Computed values

We ran r²SCAN on Zr$_{2}$NH$_{3}$ (No. 164) and found that its net magnetic moment is 0.00 μB per atom.